Calculated properties

compound	symmetry	method	principal EFG component Vzz at the Mg site [×10²¹ V/m²]	electric field gradient asymmetry η at the magnesium nucleus	absolute value of the nuclear quadrupole coupling constant of magnesium [MHz]	highest Mg NQR frequency [MHz]	principal EFG component Vzz at the Hf site [×10²¹ V/m²]	electric field gradient asymmetry η at the hafnium nucleus
Mg₃HfZr₃	P6₃/m	r2SCAN	-0.57	0.76	2.72	0.749	6.54	0.00